Calculated properties

## ZnC2O4 (space group P21/c)
r²SCAN+rVV10 results
cell volume V (14 atoms): 140.7 Å³

## AgAl₂Ni₃ (space group No. 123)
r2SCAN meta-GGA results
conventional cell volume (Z = 1): 74.36 Å³

## CaGaIr (space group No. 62)
r2SCAN meta-GGA results
unit-cell volume (Z = 4): 230.0 Å³
volume per atom: 19.17 Å³

## tetragonal KO2 (space group I4/mmm)
r2SCAN meta-GGA results
cell volume V: 100.8 Å³
number of formula units Z: 2

## KLaRbSTe₃Y (space group No. 6)
HSE06 hybrid DFT results
unit cell volume: 289.6 Å³
number of formula units Z: 1

## Ag₄CoSn (space group No. 12)
DFT (PBEsol) results
volume of the conventional unit cell (12 atoms): 198.1 Å³

## Ta₃V₅ (space group No. 123)
r2SCAN meta-GGA results
cell volume: 121.2 Å³
number of atoms in the cell: 8

## LiMn₂NSb (space group No. 123)
r2SCAN meta-GGA results
unit cell volume (5 atoms): 70.20 Å³

## SrAuGa2Sn (space group Imm2)
DFT-LDA results
unit cell volume: 219.9 Å³
number of formula units Z: 2

## CaPb₂Sb₂ (space group No. 166)
r²SCAN+rVV10 results
volume of the unit cell (hexagonal axes): 490.9 Å³
number of formula units Z: 3

## ZnVCrO4 (space group Imma)
DFT (PBEsol) results
unit cell volume (28 atoms): 285.3 Å³

## Pb₃SSn₃Te₅ (space group No. 8)
HSE06 hybrid DFT results
unit-cell volume (Z = 2): 783.6 Å³

## BeSe₂Zn (space group No. 122)
r²SCAN+rVV10 results
volume of the conventional unit cell: 312.8 Å³
number of formula units Z: 4

## KOsF6 (space group R-3)
SevenNet-0 (machine-learned potential) results
cell volume V (hexagonal axes, 24 atoms): 382.5 Å³

## HfN₅Nb₂Zr₂ (space group No. 107)
BLYP results
volume of the conventional unit cell (20 atoms): 240.3 Å³

## Mo₂O₆·H₂O (space group No. 36)
r²SCAN+rVV10 results
volume of the conventional unit cell (44 atoms): 522.3 Å³